DFT results

Formula & Symmetry & Method & Result \\
\hline
orthorhombic CaS2 & Immm, #71 & PBEsol+D3(BJ) & cell volume V (6 atoms) 129.6 Å³ \\
tetragonal NaCuO & P4/mmm, #123 & SevenNet-l3i5 (machine-learned potential) & cell volume V 43.44 Å³; number of formula units Z 1 \\
AgCu2TaTe4 & P-42m & r2SCAN & cell volume V 228.8 Å³; number of formula units Z 1; volume per atom 28.60 Å³ \\
K3RbGe2I8 & Amm2 & HSE06 & cell volume V (28 atoms) 1242 Å³; volume per atom 44.37 Å³ \\
cubic Rb2UBr6 & Fm-3m, #225 & r2SCAN+U & cell volume V (36 atoms) 1347 Å³ \\
Ta3Ru12Ga10Ge & Amm2 & r2SCAN & cell volume V (52 atoms) 732.7 Å³; volume per atom 14.09 Å³ \\
SrZrO3 & Pmc21 & r2SCAN & cell volume V (Z = 2) 140.0 Å³ \\
orthorhombic LaCoGe2Si & Fmm2, #42 & r2SCAN & cell volume V (Z = 4) 359.3 Å³; volume per atom 17.97 Å³ \\
AgMgZnF6 & C2/c & r2SCAN & cell volume V 448.6 Å³; number of atoms in the cell 36 \\
rhombohedral ZrTaCr2C4 & R-3m, #166 & PBEsol & cell volume V (hexagonal axes, Z = 3) 242.1 Å³; volume per atom 10.09 Å³ \\
ZnN6 & C2 & r2SCAN & cell volume V 394.5 Å³; number of atoms in the cell 28; volume per atom 14.09 Å³ \\
Sr2LaNbO6 & C2/m & r2SCAN & cell volume V (20 atoms) 303.8 Å³; volume per atom 15.19 Å³ \\
trigonal KLiCdS2 & P3m1, #156 & PBEsol & cell volume V (Z = 1) 113.1 Å³ \\
L12 PtPd3 & - & PET-MAD-S 1.6 (machine-learned potential) & cell volume V 59.98 Å³; number of formula units Z 1; volume per atom 15.00 Å³ \\
rhombohedral BiSbSTe2 & R3m, #160 & PBE+D3(BJ) & cell volume V (hexagonal axes, 15 atoms) 443.8 Å³ \\
monoclinic TiTa5 & C2/m, #12 & r2SCAN+rVV10 & cell volume V (12 atoms) 212.5 Å³ \\